(001) MgIn8 surface (I4/mmm), film thickness 7.3 Å
functional: r²SCAN+SOC
surface energy per unit area: 0.32 J/m2

MgCo (Fd-3m), (311) surface
functional: r²SCAN
surface energy per unit area: 1.42 J/m2